Simulation summary

Calculations on hexagonal close-packed Sr with DFT-LDA yield a unit cell volume of 92.24 Å³ and a number of atoms in the cell of 2.

Calculations on α′-InAg3 (Pm-3m) with rSCAN yield a unit cell volume of 73.27 Å³ and a number of atoms in the cell of 4.

With MACE-MPA-0 (machine-learned potential), we obtain for NbLu2KO6 (R3) a unit cell volume (hexagonal axes, 30 atoms) of 430.8 Å³.

With DFT (PBEsol), we obtain for TaCsN2O8 (C2/m) a unit cell volume of 337.0 Å³, a number of formula units Z of 2 and a volume per atom of 14.04 Å³.

Calculations on Heusler Co2FeGe (Fm-3m) with r2SCAN meta-GGA yield a unit cell volume of 185.4 Å³ and a number of atoms in the cell of 16.

With GFN1-xTB (tight binding), we obtain for Ti5HfN6 (P-1) a unit cell volume (12 atoms) of 111.5 Å³ and a volume per atom of 9.288 Å³.

Calculations on InLiO2 (R-3m) with DFT (PBEsol) yield a unit cell volume (hexagonal axes, Z = 3) of 129.7 Å³.

With r2SCAN meta-GGA, we obtain for SnHfPb2O6 (P4/mmm) a unit cell volume (10 atoms) of 137.8 Å³.

With SevenNet-0 (machine-learned potential), we obtain for Zn2MgO3 (Cm) a unit cell volume (Z = 4) of 296.5 Å³.

Calculations on MgHf2C (R3m) with DFT (PBEsol) yield a unit cell volume (hexagonal axes) of 214.2 Å³ and a number of formula units Z of 3.

Calculations on C3HClTe3 (P21/c) with HSE06+D3(BJ) yield a unit cell volume of 689.3 Å³ and a number of atoms in the cell of 32.

With HSE06 hybrid DFT, we obtain for MgPd2Zn3 (P6/mmm) a unit cell volume of 98.19 Å³, a number of atoms in the cell of 6 and a volume per atom of 16.36 Å³.